Crystal & Symmetry & Theory & Result \\
\hline
K2CdHgSb2 & P-6m2 & PET-MAD-S 1.6 (machine-learned potential) & unit cell volume 205.7 Å³; number of formula units Z 1 \\
half-Heusler TaPtGa & - & r²SCAN & unit cell volume (Z = 4) 218.2 Å³ \\
TiIr & Pm-3m & SevenNet-0 (machine-learned potential) & unit cell volume (2 atoms) 30.42 Å³ \\
HfZrB4 & P6/mmm & r²SCAN & unit cell volume 60.43 Å³; number of atoms in the cell 6 \\
Hf3Sn3N8 & R3 & PET-OMat-S (machine-learned potential) & unit cell volume (hexagonal axes) 656.8 Å³; number of atoms in the cell 42 \\
Ag2ZnSiSe2Te2 & C2 & PBEsol & unit cell volume 417.9 Å³; number of formula units Z 2 \\
NbZrGe2Si8 & Amm2 & r²SCAN & unit cell volume (24 atoms) 417.9 Å³ \\
LaZnSi & P-6m2 & r²SCAN & unit cell volume (3 atoms) 67.86 Å³ \\
Pt5Zn & P4/mmm & r²SCAN & unit cell volume (6 atoms) 89.53 Å³ \\
NiPtS2 & P42/m & r²SCAN & unit cell volume (Z = 4) 255.2 Å³ \\
CsLuSeTe & R3m & MS-B86bl & unit cell volume (hexagonal axes, 12 atoms) 427.4 Å³ \\
Rb3Pb2Br2Cl5 & I4/mmm & r2SCAN+rVV10 & unit cell volume 877.2 Å³; number of atoms in the cell 24; volume per atom 36.55 Å³ \\